DFT results

Compound  Symmetry  Theory  Volume-normalized absorption cross section of a small nanosphere in water (400–700 nm) [μm²/μm³]  Volume-normalized absorption cross section of a small nanosphere in water (700–1350 nm) [μm²/μm³]
BaCaPt$_{10}$  Pmmm  DFT (r2SCAN)  15  4.1
YRuGa$_4$  Pmma  DFT (r2SCAN)  12  4.3
Pt$_6$AuIn  P4/mmm  DFT (r2SCAN)  16  3.6
Ca$_3$Mg$_2$Rh  C2/c  DFT (r2SCAN)  32  6.8